Q: What does r2SCAN give for CdZrMo2S6 (space group P63/mcm)?
A: The mass density is 5.08 g/cm³, the E_compound − E_competing phases is 47 meV/atom and the crystal binding energy relative to isolated atoms is 4.67 eV atom⁻¹.

Q: What does r2SCAN give for RbMn₂As₂H (space group I4mm, tetragonal)?
A: The V/N is 21.2 Å³ per atom.